Calculated properties

r2SCAN+rVV10 predicts that C16H13NO2 (P-1) has a formation energy relative to the convex hull of 169 meV per atom, an energy of cohesion of 5.27 eV/atom and a density ρ of 1.43 g/cc.

r2SCAN meta-GGA predicts that ThIr5 (P6/mmm) (remark: has imaginary modes) has a largest imaginary phonon frequency of -70 cm-1 and a high-frequency edge of the phonon DOS of 237 cm-1.